Simulation summary

[r2SCAN+rVV10] C7H13N3O3 (P-1): electrons per atom (filled shells, N 2p) = 3.6, band centre from the valence band top (filled shells, N 2p) = -4.76 eV
[r²SCAN] La2Rh4GaSi3 (P-4m2): electrons per atom (filled shells, La 5d) = 2.1, band centre from the Fermi level (filled shells, La 5d) = -2.85 eV, electrons per atom (filled shells, La 4f) = 0.2, band centre from the Fermi level (filled shells, La 4f) = -2.05 eV, electrons per atom (filled shells, Rh 4d) = 8.4, band centre from the Fermi level (filled shells, Rh 4d) = -3.00 eV
[r²SCAN] Zr2NiCu3Al2 (P3m1): electrons per atom (filled shells, Al 3p) = 2.6, band centre from the Fermi level (filled shells, Al 3p) = -2.97 eV
[r²SCAN] YbRu2 (P63/mmc): electrons per atom (filled shells, Yb 5d) = 2.0, band centre from the Fermi level (filled shells, Yb 5d) = -2.45 eV, electrons per atom (filled shells, Yb 4f) = 13.5, band centre from the Fermi level (filled shells, Yb 4f) = -0.87 eV, electrons per atom (filled shells, Ru 4d) = 7.2, band centre from the Fermi level (filled shells, Ru 4d) = -2.54 eV
[r²SCAN] hexagonal Ag4CaBa (P6/mmm): electrons per atom (filled shells, Ba 5p) = 6.0, band centre from the Fermi level (filled shells, Ba 5p) = -14.25 eV, electrons per atom (filled shells, Ag 4d) = 9.9, band centre from the Fermi level (filled shells, Ag 4d) = -4.92 eV
[r2SCAN+rVV10] trigonal Cu6I5Cl (P3m1): electrons per atom (filled shells, Cu 3d) = 9.9, band centre from the valence band top (filled shells, Cu 3d) = -1.80 eV, electrons per atom (filled shells, I 5p) = 5.4, band centre from the valence band top (filled shells, I 5p) = -3.59 eV, electrons per atom (filled shells, Cl 3p) = 5.6, band centre from the valence band top (filled shells, Cl 3p) = -5.01 eV
[r²SCAN] tetragonal Ga3AuCa (I4mm): electrons per atom (filled shells, Au 5d) = 9.6, band centre from the Fermi level (filled shells, Au 5d) = -5.26 eV, electrons per atom (filled shells, Ga 4s) = 1.2, band centre from the Fermi level (filled shells, Ga 4s) = -6.47 eV, electrons per atom (filled shells, Ga 4p) = 2.4, band centre from the Fermi level (filled shells, Ga 4p) = -3.44 eV
[r²SCAN] tetragonal BiGa3Pt4La2 (P-4m2): electrons per atom (filled shells, La 5d) = 2.0, band centre from the Fermi level (filled shells, La 5d) = -2.83 eV, electrons per atom (filled shells, La 4f) = 0.2, band centre from the Fermi level (filled shells, La 4f) = -2.12 eV, electrons per atom (filled shells, Pt 5d) = 9.0, band centre from the Fermi level (filled shells, Pt 5d) = -3.53 eV